ordered Mg0.25Zn0.75ZrRh (space group #107) by r2SCAN+rVV10 => cell volume V 395.9 Å³, number of atoms in the cell 24
molybdenum by PBE => cell volume V 31.75 Å³, number of atoms in the cell 2
BaMgAsH (space group #156) by mBEEF => cell volume V (4 atoms) 91.50 Å³
ordered Cd0.5Zn0.5S0.75Se0.25 (space group #156) by SevenNet-0 (machine-learned potential) => cell volume V 191.3 Å³, number of atoms in the cell 8, volume per atom 23.92 Å³
KIrP (space group P4/nmm) by r2SCAN+rVV10 => cell volume V 160.2 Å³, number of formula units Z 2, volume per atom 26.70 Å³
YCo3B2 (space group #191) by revPBE => cell volume V (6 atoms) 66.36 Å³, volume per atom 11.06 Å³
InAl2N2Sb (space group I-4m2) by PBE => cell volume V 211.0 Å³, number of atoms in the cell 12
Zr3Sn3Ta2N2 (space group #69) by r2SCAN => cell volume V 733.7 Å³, number of atoms in the cell 40, volume per atom 18.34 Å³
K2MgH3F (space group Immm) by r2SCAN+D3(BJ) => cell volume V (Z = 2) 211.8 Å³, volume per atom 15.13 Å³
TlSe-type TlInTe2 (space group I4/mcm) by PET-MAD-S 1.6 (machine-learned potential) => cell volume V (Z = 4) 545.1 Å³
La2RuAg (space group #11) by BEEF-vdW => cell volume V 219.5 Å³, number of formula units Z 2
HfTi2 (space group #191) by r2SCAN => cell volume V (Z = 1) 57.36 Å³, volume per atom 19.12 Å³
CsTl2MoBr8 (space group #10) by r2SCAN+U+rVV10 => cell volume V (Z = 1) 400.7 Å³
Hg2BeTe3 (space group P3m1) by PBE+D3(BJ) => cell volume V 182.0 Å³, number of atoms in the cell 6
LiMg2Ga (space group Fm-3m) by PET-OMat-S (machine-learned potential) => cell volume V 295.3 Å³, number of atoms in the cell 16
Fe6Sn2N (space group #139) by r2SCAN => cell volume V 231.1 Å³, number of formula units Z 2, volume per atom 12.84 Å³
SrMg2Au (space group Cmcm) by r2SCAN => cell volume V (16 atoms) 419.4 Å³, volume per atom 26.21 Å³
RbBa2YTe4 (space group Cmmm) by r2SCAN+rVV10 => cell volume V (16 atoms) 646.1 Å³, volume per atom 40.38 Å³
In3Al2AsSb4 (space group I-4m2) by PET-MAD-S 1.6 (machine-learned potential) => cell volume V (20 atoms) 623.0 Å³
AgCuAuSn (space group F-43m) by PBEsol => cell volume V 273.7 Å³, number of atoms in the cell 16, volume per atom 17.11 Å³
MoSi2O7 (space group #9) by r2SCAN+U => cell volume V 586.4 Å³, number of atoms in the cell 40
W3TaRh2 (space group Fmm2) by HSE06 => cell volume V 381.1 Å³, number of formula units Z 4
MgHf2Sn (space group #123) by revTPSS => cell volume V (4 atoms) 82.92 Å³
Sc2NbVO7 (space group #8) by HISS => cell volume V 295.5 Å³, number of formula units Z 2